crystal, symmetry, system, theory, remark, defect formation energy E^f for a mid-gap Fermi level [eV]
Zn2TeSe, P3m1, "Te vacancy, in the growth that favours it most", r²SCAN+rVV10 with HSE06 band edges, further charges may be stable, 1.68
tetragonal MgGeN2, I-42d, "interstitial germanium, in equilibrium with the phases into which the crystal would decompose", r²SCAN with HSE06 band edges, further charges may be stable, 6.29
triclinic Ba3Si2B6O16, P-1, "phosphorus dopant on a silicon site, in the growth that favours it most", r²SCAN with HSE06 band edges, further charges may be stable, 1.00
wurtz-stannite Cu2MgSiS4, -, "magnesium on the copper site, in the growth that favours it most", r²SCAN with HSE06 band edges, further charges may be stable, 1.33
α-ZnP2, -, "carbon dopant on a phosphorus site, site 8b at 0.01 0.02 0.37, in the growth that favours it most", r²SCAN with HSE06 band edges, -, 1.99
trigonal CaIr2P2, P3_221, "oxygen dopant on a phosphorus site, in the growth that favours it most", r²SCAN with HSE06 band edges, -, 3.06
rhombohedral Zn4TeSe3, R3m, "nitrogen dopant on a tellurium site, in the growth that favours it most", r²SCAN+rVV10 with HSE06 band edges, -, 0.87
rhombohedral CsMgH3, R-3m, "potassium dopant on a cesium site, site 3a at 0 0 0, in equilibrium with the phases into which the crystal would decompose", r²SCAN with HSE06 band edges, further charges may be stable, 0.27